Computed values

r2SCAN+rVV10 predicts that tetragonal cesium monoantimonide [#88] has a Sb EFG Vzz of -44.87 10²¹ V/m², an antimony quadrupole asymmetry parameter of 0.46 and a max ν_NQR(¹²¹Sb) of 170.27 MHz.